Crystal & Symmetry & System & Method & Debye characteristic temperature from elastic data [K] \\
\hline
BaAlSi & P-6m2 & on the lattice of BaAlGe & r2SCAN & 344.7 \\
Ga2NP & R3m & - & PBEsol & 451.8 \\